First-principles data

| formula | space group | functional | result |
|---|---|---|---|
| Ga4SeS3 | P-6m2 | PET-OMat-S+D3(BJ) (machine-learned potential) | unit cell volume 356.0 Å³; number of formula units Z 2 |
| Gd2Co3B6 | Cmmm | r²SCAN | unit cell volume 232.8 Å³; number of atoms in the cell 22; volume per atom 10.58 Å³ |
| Ni3Zn3Si | R-3m | HISS | volume of the unit cell (hexagonal axes, 21 atoms) 264.6 Å³; volume per atom 12.60 Å³ |
| RbBi2 | Fd-3m | r2SCAN0 | cell volume V 885.6 Å³; number of formula units Z 8 |